Task: estimate the GGA-PBEsol result for La$_{2}$C (P$\bar{3}$m1).
Answer: resistivity from phonons at 300 K (in the basal plane) 40.24 μΩ cm, resistivity from phonons at 300 K (along c) 49.64 μΩ cm, electron-phonon coupling constant λ 0.412 and electrons' mean free path at 300 K 5.545 nm

Q: What does r2SCAN meta-GGA give for Ru$_{2}$Ir (P6$_{3}$/mmc)?
A: The resistivity from phonons at 300 K (in the basal plane) is 7.784 μΩ cm, the resistivity from phonons at 300 K (along c) is 7.417 μΩ cm, the electron-phonon coupling constant λ is 0.442 and the electrons' mean free path at 300 K is 7.347 nm.

Task: estimate the GGA-PBEsol result for CuO (P42/mmc) (-1.2% uniaxial strain along [001]).
Answer: resistivity from phonons at 300 K (in the basal plane) 42.71 μΩ cm, resistivity from phonons at 300 K (along c) 23.09 μΩ cm, electron-phonon coupling constant λ 0.438 and electrons' mean free path at 300 K 3.742 nm

Q: What does r2SCAN meta-GGA give for HfZrGeP (R3m) (remark: doubtful)?
A: The resistivity from phonons at 300 K (in the basal plane) is 124.1 μΩ cm, the resistivity from phonons at 300 K (along c) is 177.1 μΩ cm, the electron-phonon coupling constant λ is 1.270 and the electrons' mean free path at 300 K is 1.486 nm.